{"formula": "SrRh2InSn", "sg": "P4/nmm, no. 129", "xc": "r²SCAN", "formation energy [eV/atom]": -0.64}